DFT (r2SCAN) predicts that Sr4CaTlGe2 in I4/mcm has a theoretical density of 4.52 g cm⁻³, a decomposition energy ΔEd (compound minus competing phases) of 25 meV atom⁻¹, a cohesive energy per atom of 3.01 eV atom⁻¹ and a density of states at the Fermi level of 0.22 per eV per atom.

DFT (r2SCAN) predicts that Th4IrAs3 in P4/nmm has an average volume per atom of 26.8 Å3/atom.

mBJ predicts that β-SrCN2 in R-3m (-0.8% biaxial strain in the (0001) plane) has a harmonic average of the effective mass of holes over crystal directions of 1.039 m_0.

DFT-PBEsol gives purple plague (AuAl2) in Fm-3m (remark: without LO-TO splitting) a maximum zone-center phonon frequency (no LO-TO splitting) of 265 1/cm.